Calculations on As2AuBa2Cu (P-6m2, No. 187) (P = 6 GPa) with PET-OMat-S (machine-learned potential) yield a volume of 25 Å³/atom.

With r2SCAN, we obtain for CrGe3Ti4 (P-31m, No. 162) a bulk modulus of 130 GPa.

With PBEsol+DMFT at 600 K with a fixed double counting, we obtain for BaCo2N2 (I4/mcm) (double counting: fixed, bands: pbesol, kelvin: 600) a magnetic ions' share of the states at the poorer edge of the gap by DMFT, taken as 0 if there is no gap or a wide band sets it of 0.00 %.

Calculations on TiW (P21/m, No. 11) with r2SCAN yield a colour CIELAB (L*) of 77, a colour CIELAB (a*) of 1, a colour CIELAB (b*) of 0.00 and a colour CIELAB (C*) of 1.

With r²SCAN+U, we obtain for CaIn4MnO8 (R3m, No. 160) an elastic constant (C11) of 219 GPa, an elastic constant (C12) of 116 GPa, an elastic constant (C13) of 101 GPa, an elastic constant (C33) of 205 GPa, an elastic constant (C44) of 33.7 GPa and an elastic constant (C14) of 16.3 GPa.

With r²SCAN+rVV10 with HSE06 band edges, we obtain for a V_Se center in Cu2KNbSe4 (Ama2, No. 40) (Wyck. 4b, frac. coords. 0.25 0.29 0.49) (remark: further charges may be stable) a transition level above valence band (+1/0) of 0.90 eV, a transition level below conduction band (+1/0) of 1.31 eV, a transition level above valence band (0/-1) of 2.06 eV and a transition level below conduction band (0/-1) of 0.15 eV.

Calculations on Ba2Ga3InMg4 (P-4m2, No. 115) with r2SCAN yield a plasma frequency of 4.31 eV, a rms Fermi velocity of 5.90 ×10⁵ m/s, a resistivity times mean free path of 16.3 ×10⁻¹⁶ Ω m², a lowest plasma frequency of 3.62 eV, a highest plasma frequency of 4.61 eV and a resistivity times mean free path along best axis of 14.3 ×10⁻¹⁶ Ω m².

Calculations on AlNb3Ru4 (I4/mmm, No. 139) with SevenNet-0 (machine-learned potential) yield a lowest optical phonon at the zone centre (negative if imaginary) of 58.78 cm⁻¹.

Calculations on cubic Laves phase EuPd2 with r2SCAN yield a states at the Fermi level per eV per atom of its element (Eu 5d) of 0.28, a states at the Fermi level per eV per atom of its element (Eu 4f) of 0.78 and a states at the Fermi level per eV per atom of its element (Pd 4d) of 0.24.

In experiments on BH4Rb (Fm-3m), the bulk modulus is 14.5 GPa. Calculations on cubic BH4Rb (F-43m, No. 216) with rev-vdW-DF2 yield a bulk modulus of 15 GPa.

Calculations on BaY5Bi6 (C2/m) with r²SCAN+rVV10 (remark: metallic, and in good metals electrons carry most of the heat) yield a bulk over shear modulus of 1.95, a longitudinal sound speed of 3.42 km/s, a transverse sound speed of 1.88 km/s, a mean sound speed of 2.10 km/s, a Debye temperature of 195 K and a minimum lattice thermal conductivity of 0.39 W/(m K).

Calculations on Ba6HfZr3O14 (Amm2) with PBEsol yield a volume of 16 Å³/atom.

Calculations on a randomly substituted solid solution of (YxGd1−x)2O3 (x = 0.625) (Ia-3, No. 206) with r2SCAN yield a formation energy of -3.8 eV/atom.

With PET-MAD-S 1.6 (machine-learned potential), we obtain for MoO6Sr3 (C2/m, No. 12) (-0.75% axial strain in the [010] direction) an energy relative to the unstrained cell of 0.301 meV/atom and a uniaxial stress, positive in tension of -0.886 GPa.

Calculations on C6H12CuN4OS2 (Cc, No. 9) with r²SCAN+rVV10 yield an electrons per atom (filled shells, Cu 3d) of 9.3, a band centre from the valence band top (filled shells, Cu 3d) of -2.17 eV, an electrons per atom (filled shells, C 2p) of 2.6, a band centre from the valence band top (filled shells, C 2p) of -5.17 eV, an electrons per atom (filled shells, O 2p) of 4.7 and a band centre from the valence band top (filled shells, O 2p) of -4.37 eV.

Calculations on Mo3RuV2 (I41/amd, No. 141) with r2SCAN yield an interband ε2 (3 eV) of 28 and an interband ε2 (5 eV) of 14.